Simulation summary

r2SCAN+U gives Ba2ZrVO6 (I4/mmm) a r.m.s. amplitude of thermal vibration of O along the c-axis at T = 298 K of 0.080 Å and an rms displacement of O perpendicular to c at 298 K of 0.080 Å.

PBEsol gives Hf4In2BN (P-3m1) a calculated E_gap of 0.00 eV.

r2SCAN+rVV10 predicts that 1T-cobalt diselenide has a Co 3d PDOS at EF (states/eV/Co atom) of 0.67 and a Se 4p PDOS at EF (states/eV/Se atom) of 0.46.

r2SCAN predicts that CoCu (R-3m) has a maximum spin moment within an atomic sphere of 1.90 μB.